DFT results

ZnTi$_{2}$O$_{4}$ in #92; r2SCAN; unit cell volume 303.5 Å³; number of atoms in the cell 28
Ru4Al3Ge in Im-3m; PBE; conventional cell volume (Z = 2) 216.8 Å³; volume per atom 13.55 Å³
Mn$_{2}$SbN in #187; PBEsol (remark: not the ground state); cell volume V 49.34 Å³; number of formula units Z 1
brookite (titanium dioxide); Buckingham (force field); volume of the conventional unit cell (24 atoms) 253.6 Å³
Sr$_{3}$Mg$_{2}$ in #123; r²SCAN+SOC; cell volume 410.1 Å³; number of formula units Z 2
NaLaAuAs in F-43m; WC; unit-cell volume 373.4 Å³; number of atoms in the cell 16
FePdNi in #44; EAM (force field); unit cell volume (Z = 2) 75.77 Å³
GeSbTe$_{2}$I in #150; r²SCAN+rVV10; unit cell volume 2346 Å³; number of atoms in the cell 70
PrNiO$_{3}$ perovskite in #62; r²SCAN+U; cell volume V 225.2 Å³; number of formula units Z 4
Pt3Cd in R-3m; PET-OMAD-S (machine-learned potential); volume of the unit cell (hexagonal axes, Z = 3) 188.7 Å³
Ba$_{2}$SbVO$_{6}$ in #225; PBEsol; unit-cell volume (40 atoms) 528.5 Å³
chalcopyrite cadmium silicon arsenide; HSE06; conventional cell volume (16 atoms) 382.5 Å³
magnesium hexafluorostannate (MgSnF$_{6}$) in #148; LDA; conventional cell volume (hexagonal axes, Z = 3) 253.8 Å³
orthorhombic MgGeN2 in Pna21; HSE06; volume of the unit cell (16 atoms) 187.2 Å³
NiIn$_{2}$ in #123; SevenNet-0 (machine-learned potential); cell volume V (Z = 1) 60.00 Å³
CrO(PO$_{4}$) in #9; r²SCAN+U; volume of the unit cell (28 atoms) 372.4 Å³; volume per atom 13.30 Å³